DFT results

tetragonal La7GeBi2N2 (I4/mmm)
functional: r2SCAN+rVV10
states at the Fermi level: 0.75 per eV per atom

tetragonal Mn2IrPd (P4/mmm)
functional: DFT-r2SCAN
formation energy: -0.33 eV per atom

monoclinic Hf2SbSe6 (C2/m)
functional: r2SCAN+rVV10
reflectance (450 nm): 33 %
reflectance (550 nm): 30 %
reflectance (633 nm): 36 %
reflectance (650 nm): 38 %

trigonal ordered CrSe0.5S1.5 (P3m1), T = 600 K
functional: r2SCAN+rVV10
cubic forces at classical thermal displacements percent of harmonic: 20
four phonon percent of heat carrying phonons scattering: 6
tunnelling percent of conductivity: 0.00

monoclinic NaLuPdO3 (C2/m)
functional: DFT-r2SCAN
quadrupole coupling size (Lu): 1476 MHz
highest NQR line (Lu): 310 MHz

orthorhombic Rh2Te (Pnma)
functional: DFT-r2SCAN
absorption of a small sphere in water (400 to 700 nm): 12 μm²/μm³
absorption of a small sphere in water (700 to 1350 nm): 4.3 μm²/μm³

orthorhombic YPd2Ga (Pnma)
functional: DFT-r2SCAN
interband ε2 (0.5 eV): 53
interband ε2 (0.75 eV): 35
interband ε2 (1 eV): 33
interband ε2 (1.25 eV): 26
interband ε2 (1.5 eV): 22
interband ε2 (2 eV): 18

Nb2Rh2GaSb (I-42d), electrons
functional: r2SCAN with spin–orbit coupling
remark: The undoped crystal's own electrons and holes change the coefficient by 10 μV/K or more up to 10¹⁸ per cm³ at 600 K and up to 10¹⁹ at 900 K, and the second set's often at heavier doping and lower temperature too. Those values hang on the gap, and on giving electrons and holes the same relaxation time. HSE06 gives these bands a gap of 0.91 eV
highest power factor over relaxation time (300 K): 7.2 ×10¹⁰ W/(m K² s)
highest power factor over relaxation time (600 K): 19 ×10¹⁰ W/(m K² s)
highest power factor over relaxation time (900 K): 30 ×10¹⁰ W/(m K² s)

orthorhombic Ca2ScGaSe5 (Cmc21)
functional: DFT-r2SCAN
elastic constant (C11): 113 GPa
elastic constant (C12): 24.5 GPa
elastic constant (C13): 25.1 GPa
elastic constant (C22): 71.9 GPa
elastic constant (C23): 39.4 GPa
elastic constant (C33): 66.4 GPa

orthorhombic BaCdS2 (Pnma), (001) slab, 13.8 Å thick film
functional: TASK
surface electron affinity: 2.75 eV

Ga0.3125Al0.6875N/AlN heterojunction on AlN(0001)
functional: HSE06 with spin–orbit coupling
electron barrier from the first layer into the second: 0.560 eV
calculated first layer's gap: 4.797 eV
calculated second layer's gap: 5.636 eV

monoclinic C5H7Br3N2 (P21/c)
functional: r2SCAN+rVV10 shifted to the HSE06 gap
refractive index at long wavelengths: 1.80
electronic permittivity: 3.24
refractive index at 589 nm: 1.84
birefringence at long wavelengths: 0.204
birefringence at 589 nm: 0.225
Abbe number: 29

tetragonal Y2HfAlN (P4/mmm)
functional: DFT-r2SCAN
quadrupole coupling size (N): 0.845 MHz
highest NQR line (N): 0.633 MHz

cubic Si3Sb4 (P-43m)
functional: DFT-r2SCAN
volume: 28.1 Å³ per atom

orthorhombic Mg3Ir4Sn (Pmmm), 193Ir Mössbauer spectrum
functional: DFT-r2SCAN
mean isomer shift against Ir metal: -0.69 mm/s

Cu2Al2Te3S (C2), Te vacancy, site 2a at 0 0.73 0
functional: r2SCAN+rVV10 with HSE06 band edges
remark: further charges may be stable
unpaired electrons (charge +2): 0.00
unpaired electrons (charge 0): 0.00
unpaired electrons (charge -1): 1
unpaired electrons (charge -2): 0.00